NbV2C (Cmcm, No. 63) by DFT (r2SCAN) => unit cell volume (Z = 4) 189.9 Å³
AlB3N4 (Imm2, No. 44) by GFN1-xTB (tight binding) (remark: doubtful: it relaxed to a cell whose proportions differ from the given one's by over 8%) => cell volume V 184.8 Å³, number of atoms in the cell 16, volume per atom 11.55 Å³
Hf3In2Ga3 (P-6m2, No. 187) by DFT-LDA => unit-cell volume 153.4 Å³, number of formula units Z 1, volume per atom 19.17 Å³
Cs2TlRuOF5 (I4mm, No. 107) by DFT (r2SCAN) => unit cell volume 396.6 Å³, number of formula units Z 2
AgRhP2Se6 (C2/c) by r²SCAN+rVV10 => volume of the unit cell (40 atoms) 948.0 Å³
Pt4BeZn2 (P4/mmm) by DFT (r2SCAN) => unit cell volume 98.00 Å³, number of formula units Z 1
AlSb by PBE+D3(BJ) => volume of the unit cell 232.4 Å³, number of formula units Z 4, volume per atom 29.05 Å³
CsCu2I3 (Cmcm, No. 63) by HSEsol => unit cell volume 845.0 Å³, number of atoms in the cell 24
MnNi6Ga (P-6m2, No. 187) by DFT (PBEsol) => cell volume V (Z = 1) 87.16 Å³, volume per atom 10.89 Å³
Cd2SSe (R-3m, No. 166) by MACE-MPA-0 (machine-learned potential) => cell volume V (hexagonal axes) 267.0 Å³, number of formula units Z 3
AuBS2 (I-42d) by RPBE => unit cell volume 269.2 Å³, number of formula units Z 4, volume per atom 16.82 Å³
W12FeAl (Cmmm, No. 65) by DFT (r2SCAN) => volume of the unit cell (28 atoms) 435.4 Å³
cubic CoSe2 by SevenNet-0 (machine-learned potential) => unit cell volume 200.5 Å³, number of formula units Z 4
TaW5Nb2 (I4/mmm) by DFT-LDA => cell volume (Z = 2) 256.7 Å³
BaSrCrSnO6 (F-43m) by DFT (r2SCAN) => cell volume V (Z = 4) 508.8 Å³
ZrTiC2 (P-3m1) by r²SCAN-L => unit-cell volume (8 atoms) 92.53 Å³
NbRu3 (I4/mmm, No. 139) by DFT (r2SCAN) => conventional cell volume 116.7 Å³, number of formula units Z 2
Ti2Fe3Sn (P-3m1, No. 164) by DFT (r2SCAN) => cell volume (6 atoms) 86.76 Å³
LiGdRh4B4 (F222, No. 22) by DFT (r2SCAN) => unit-cell volume 556.4 Å³, number of formula units Z 4
CrVO4-type VPO4 (Cmcm, No. 63) by hybrid DFT (HSE06) => unit cell volume (Z = 4) 258.2 Å³
HfWN2 (P-6m2) by PET-OMat-S (machine-learned potential) => volume of the conventional unit cell (Z = 2) 89.15 Å³
B3AsSe2 (R3m) by optB88-vdW => conventional cell volume (hexagonal axes, Z = 3) 284.0 Å³, volume per atom 15.78 Å³
Zn4SSe2Te (P3m1, No. 156) by Stillinger-Weber (force field) => volume of the unit cell (8 atoms) 189.3 Å³
Ni8Ag2Cu2SnSb3 (I4/mmm, No. 139) by PET-OMat-S (machine-learned potential) => cell volume V (32 atoms) 451.7 Å³
Li2AuGa (F-43m, No. 216) by CHGNet 0.3.0 (machine-learned potential) => conventional cell volume (Z = 4) 244.0 Å³, volume per atom 15.25 Å³
InAl2P3 (Imm2, No. 44) by PET-OMAD-S+D3(BJ) (machine-learned potential) => unit cell volume (12 atoms) 256.5 Å³
La4Bi3 (I-43d) by r²SCAN+rVV10 => unit cell volume 958.7 Å³, number of formula units Z 4
CaCu4As2 (P4_2/mnm, No. 136) by DFT (PBEsol) => cell volume (14 atoms) 213.4 Å³
Au3Ge2 (P-1, No. 2) by DFT (PBEsol) => volume of the unit cell 184.3 Å³, number of atoms in the cell 10
TaCuAl (Imma, No. 74) by DFT (r2SCAN) => conventional cell volume (Z = 4) 171.8 Å³, volume per atom 14.32 Å³
Hg2SbI2 (P-1) by DFT-LDA => cell volume 330.9 Å³, number of formula units Z 2
Ba(ClO4)Cl (Pmn2_1, No. 31) by DFT (r2SCAN) => unit cell volume 242.9 Å³, number of formula units Z 2